NbV2Sb [P42/mmc] / r2SCAN meta-GGA / formation energy per atom: -0.2 eV/atom
monoclinic ZrSrSi₂O₇ [P2₁/c] / an estimate of Ce³⁺'s light (r2SCAN+U ΔSCF and a learned potential's force constants, scaled to measurement) / estimated Ce³⁺ 5d→4f emission energy: 3.98 eV
baddeleyite-type TaON / HSE06+D3 / theoretical band gap: 3.1 eV; vs experiment: band gap 2.5 eV
monoclinic CuCaAs₂O₇ [P2₁/c] / r2SCAN meta-GGA / me* at 15° from [101̄]: 14 m0 / effective mass of electrons along the crystallographic b axis: 26 m0